Zn0.5Cu0.5WO4 (space group P2/c), random alloy
functional: r²SCAN
remark: The cell didn't keep the structure that is given, since it was strained by 5%, so its values are those of a distorted form
density ρ: 7.85 g cm⁻³

B2 WTa
functional: r²SCAN
density ρ: 18.03 g cm⁻³
energy relative to competing phases: 9 meV per atom
E_coh per atom: 8.06 eV atom⁻¹
total density of states (TDOS) at EF: 0.78 per eV per atom